Simulation summary

When TbBS₃ (space group Pna2₁) is calculated with DFT-r2SCAN, the constant-volume heat capacity at 50 K is 25.5 J/(mol K), the constant-volume heat capacity at 100 K is 57.0 J/(mol K), the constant-volume heat capacity at 200 K is 88.0 J/(mol K), the constant-volume heat capacity at 298 K is 101.5 J/(mol K), the constant-volume heat capacity at 600 K is 117.0 J/(mol K) and the constant-volume heat capacity at 1000 K is 121.5 J/(mol K).